DFT results

Task: estimate the r2SCAN+U result for Mg5Ni2O8 (P-1).
Answer: net moment per formula unit 2.00 μB

Task: estimate the r²SCAN result for monoclinic La<sub>2</sub>MgIrO<sub>6</sub> (P2<sub>1</sub>/c).
Answer: net moment per formula unit 0.00 μB